[r2SCAN] BaAuGa2 (R-3m, No. 166): unit cell volume (hexagonal axes, 12 atoms) = 306.4 Å³, volume per atom = 25.53 Å³
[r2SCAN] Pd3Cu2Au4 (C2/m, No. 12): cell volume V (18 atoms) = 276.5 Å³
[PET-MAD-S 1.6 (machine-learned potential)] SbGaN2 (R3m) (remark: doubtful: it relaxed to a cell whose proportions differ from the given one's by over 8%): volume of the unit cell (hexagonal axes) = 380.0 Å³, number of atoms in the cell = 24
[r2SCAN] LuYO3 (P2_1/m, No. 11): unit cell volume = 160.8 Å³, number of formula units Z = 2, volume per atom = 16.08 Å³
[r2SCAN] Si2SeO3 (C2): unit cell volume (Z = 2) = 210.6 Å³, volume per atom = 17.55 Å³
[r2SCAN] cubic double perovskite Ba2ZnUO6: unit cell volume = 592.4 Å³, number of formula units Z = 4
[r2SCAN] Cs4NaGdO4 (P2_12_12, No. 18): conventional cell volume = 504.6 Å³, number of formula units Z = 2
[SOGGA] BaCuIn3 (Pm-3m, No. 221): conventional cell volume (Z = 1) = 132.8 Å³
[PBEsol] BaSrSi (F-43m, No. 216): conventional cell volume (12 atoms) = 459.5 Å³
[r2SCAN] KTlO (Pnma): cell volume (12 atoms) = 286.7 Å³
[PBE] B2 TiRh (Pm-3m, No. 221): cell volume = 30.06 Å³, number of formula units Z = 1, volume per atom = 15.03 Å³
[PBEsol] IrPt (I4_1/amd, No. 141): unit-cell volume = 116.1 Å³, number of formula units Z = 4
[r2SCAN+rVV10] SrI2 (Pnma): volume of the unit cell (Z = 4) = 551.2 Å³
[TM] MgTlAlSeTe3 (P1, No. 1): unit cell volume (Z = 1) = 220.9 Å³
[r2SCAN] Ca2Pt2Si3 (Cmcm, No. 63): cell volume (Z = 4) = 513.0 Å³, volume per atom = 18.32 Å³
[r2SCAN+rVV10] Be3Ge2SiAs6 (Fdd2, No. 43): unit cell volume = 1855 Å³, number of formula units Z = 8